formula	symmetry	case	method	remark	result	experiment
Ca$_3$SrO$_4$	Pm-3m	-	GGA-PBEsol	-	E$_f$ -3.0 eV per atom	-
Pd$_4$CuO$_5$	C2/c	temperature: 300	Boltzmann equation in r2SCAN+U	without scattering by spins	average lattice thermal conductivity at 300 K (r2SCAN+U) 54.1 W/m-K; lowest directional κ$_L$ at 300 K (r2SCAN+U, phonon BTE) 49.82 W/m-K; κ$_L$,max/κ$_L$,min at 300 K from the r²SCAN+U phonon BTE 1.16	-
Al$_2$Zn$_2$Ca	I4/mmm	-	r²SCAN	-	absorption cross section per particle volume (C$_{abs}$/V) for a small sphere immersed in water, 400 to 700 nm 13 μm²/μm³; absorption cross section per particle volume (C$_{abs}$/V) for a small sphere immersed in water, 700 to 1350 nm 7.9 μm²/μm³	-
Ba$_2$Se$_3$ (001)	P-1	13.0 Å slab	GAM	-	calculated minimum direct band gap 1.845 eV	-
non-crystalline Sn$_{22.8}$Zn$_{15.8}$O$_{61.4}$	-	-	r2SCAN+rVV10	a learned potential made the glass	vibrational specific heat (harmonic, T = 500 K) 0.475 J g⁻¹ K⁻¹; vibrational specific heat (harmonic, T = 600 K) 0.490 J g⁻¹ K⁻¹	-
Hg$_3$CdSe$_2$STe	Cm	-	Stillinger-Weber (force field)	-	V/N 29 Å³ per atom	-
HoH3	P-3c1	-	r2SCAN + spin-orbit coupling	The undoped crystal's own electrons and holes change the coefficient by 10 μV/K or more up to 10¹⁹ per cm³ at 300 K, up to 10¹⁹ at 600 K and up to 10²⁰ at 900 K, and the second set's often at heavier doping and lower temperature too. Those values hang on the gap, and on giving electrons and holes the same relaxation time. r2SCAN usually makes a gap too narrow. In the DFT code and without spin-orbit coupling, HSE06 gives these bands a gap of 0.18 eV	a-axis Seebeck coefficient α$_a$ (undoped, T = 300 K) 2 μV/K; a-axis Seebeck coefficient α$_a$ (undoped, T = 600 K) 4 μV/K; a-axis Seebeck coefficient α$_a$ (undoped, T = 900 K) 4 μV/K; intrinsic c-axis thermopower at 300 K 25 μV/K; intrinsic c-axis thermopower at 600 K 28 μV/K; intrinsic c-axis thermopower at 900 K 28 μV/K	-
MgSiAsP	Cc	Al incorporated on the Si sublattice, in the growth regime where the defect forms most readily	r2SCAN with HSE06 band edges	-	charge-state +1 formation energy (E$_F$ at the VB maximum) 2.25 eV; charge-state 0 formation energy (E$_F$ at the VB maximum) 1.48 eV; charge-state -1 formation energy (E$_F$ at the VB maximum) 1.53 eV	-
Ti$_3$GeO$_8$	C222	gap: HSE06, wavelength: 589, thickness: 500	r2SCAN with independent particles and HSE06's gap, where absorption reaches 1 per μm	-	photon energy at α = 1 × 10⁴ cm⁻¹ 4.20 eV	-
Mg8Mn3O11	R-3m	-	r2SCAN+U	-	mean Bader atomic volume of magnesium 4.5 Å3; mean Bader atomic volume of manganese 9.3 Å3; mean Bader atomic volume of oxygen 13.7 Å3	-
holmium digallide	Fd-3m	-	BEEF-vdW	doubtful: the cell isn't fully relaxed	magnetic moment per atom 1.2 Bohr magnetons per atom	-
RhSeF	C2/m	-	r2SCAN+rVV10	-	elastic constant C$_{44}$ 41.3 GPa; elastic constant C$_{55}$ 31.2 GPa; elastic constant C$_{66}$ 17.6 GPa; elastic constant C$_{15}$ -21.1 GPa; elastic constant C$_{25}$ -5.6 GPa; elastic constant C$_{35}$ -27.8 GPa	-
magnesium tellurite molybdate	P2$_1$2$_1$2	-	r2SCAN+rVV10	-	conduction-band effective mass 1.80 m_0	-
GaNi$_2$P (010)	P2$_1$/c	8.4 Å slab	HSE	-	calculated E$_{gap}$ 0.0 eV	-
PdNa$_2$O$_2$	Immm	Mg incorporated on the Na sublattice	HSE	further charges may be stable	(0/+1) donor level above the valence band 2.26 eV; (0/+1) donor level below the conduction band 0.84 eV	-
IrFe$_2$W	P4/mmm	-	r²SCAN	-	spectral position of the reflectivity minimum 440 nm; dip reflectance 58 %	-
Zn$_5$Pt$_6$Si	Immm	-	r²SCAN	-	interband contribution to ε$_2$ at 0.5 eV 27; interband contribution to ε$_2$ at 0.75 eV 22; interband contribution to ε$_2$ at 1 eV 38; interband contribution to ε$_2$ at 1.25 eV 25; interband contribution to ε$_2$ at 1.5 eV 17; interband contribution to ε$_2$ at 2 eV 12	-
Al$_5$GaP$_6$	P-4m2	-	TASK	-	calculated max. energy gap near E$_F$ 2.458 eV; calculated HOMO-LUMO gap 2.458 eV	-
MgP$_2$	P4$_3$2$_1$2	C incorporated on the P sublattice, Wyckoff site 8b, x = 0.02, y = 0.02, z = 0.63, growth conditions minimizing the defect formation energy	r2SCAN with HSE06 band edges	-	charge-state +1 formation energy (E$_F$ at the VB maximum) 2.08 eV; charge-state 0 formation energy (E$_F$ at the VB maximum) 2.46 eV; charge-state -1 formation energy (E$_F$ at the VB maximum) 3.47 eV	-
CsErZnSe3	Cmcm	at 300 K	r2SCAN+rVV10	-	phonon thermal conductivity 1.6 W/m-K; lattice thermal conductivity κ$_{pure}$ of isotopically pure material 1.7 W/m-K; lattice thermal conductivity at a crystallite size of 100 nm 1.3 W/m-K; phonon thermal diffusivity D$_{ph}$ 1.2 mm²/s; isochoric heat capacity per unit volume 1.38 MJ/(m³ K); C$_v$-weighted anharmonic phonon linewidth as % of frequency 1.8	-
In$_7$CsS$_9$	Pmmn	at a temperature of 600 K	r2SCAN+rVV10	-	phonon frequency below which 50% of the heat is carried for a grain size of 100 nm 46 1/cm; phonon frequency below which 90% of the heat is carried for a grain size of 100 nm 138 1/cm	-
ScAg$_{0.778}$Mn$_{0.222}$Ge	P-62m	randomly mixed alloy	r²SCAN	-	E$_f$ -0.6 eV per atom	-
Tm$_5$CsTe$_8$	C2/m	-	HSE	4f levels left out	calculated minimum direct energy gap 1.62 eV; bandgap calculated with spin–orbit coupling (SOC) 1.15 eV; calculated E$_g$^dir (with SOC) 1.36 eV	-
discandium trisulfide	Fddd	-	HSE	-	calculated E$_{gap}$ 2.0 eV	band gap = 2.8 eV